Compound  Symmetry  Case  Theory  Remark  Result
orthorhombic HfZr₂Co₃Zn₃In₃  No. 44  +0.5% isotropic strain within the (001) plane  DFT (r2SCAN)  -  lowest optical phonon at the zone centre (negative if imaginary) 46.50 cm⁻¹
orthorhombic Mg₂CuGa₈  No. 65  In_Ga (site 1 of 3), 1 out of 24  DFT (r2SCAN)  -  density of states within about 0.4 eV of the Fermi level 0.345 states/eV per atom
Y2CuO4  Cmce  -  GW (G₀W₀@r²SCAN)  -  quasiparticle weight at valence top 0.68; quasiparticle weight at conduction bottom 0.65
body-centered cubic vanadium(100) contact on cubic lanthanum phosphide (100)  -  -  r²SCAN+rVV10 with HSE06 band edges  this method failed a lab check: a barrier's change between two metals on one substrate  electron barrier -0.583 eV; hole barrier 0.658 eV
triclinic Ba₂Fe₅Ge₄  No. 2  -  DFT (r2SCAN)  -  field gradient Vzz (Ba) -6.05 ×10²¹ V/m²; field gradient's asymmetry (Ba) 0.36; quadrupole coupling size (Ba) 34.5 MHz; highest NQR line (Ba) 17.6 MHz
cubic PaRu₃H  No. 221  -  DFT (r2SCAN)  -  states at Fermi level with spin-orbit coupling 0.67 per eV per atom
tetragonal YPd₃Ga₄  No. 123  -  DFT (r2SCAN)  -  absorption of a small sphere in water (400 to 700 nm) 25 μm²/μm³; absorption of a small sphere in water (700 to 1350 nm) 2.9 μm²/μm³
Cd(SH)I  Pmn21  -  r²SCAN+rVV10  -  calculated least direct gap with spin-orbit coupling 1.83 eV
K2MgHfSe4  P2/m  -  r²SCAN+rVV10  -  distance to the next valence band 0.01 eV
AgAu2In2  P4/mbm  -  DFT (r2SCAN)  -  reflectance (450 nm) 82 %; reflectance (550 nm) 83 %; reflectance (633 nm) 83 %; reflectance (650 nm) 83 %
PdNpI6  C2/m  -  hybrid DFT (HSE06)  -  calculated least direct gap 1.59 eV
LiBaBi  P63/mmc  at 300 K  r²SCAN+rVV10  -  frequency below which heat is carried (50%) 46 cm-1; frequency below which heat is carried (90%) 70 cm-1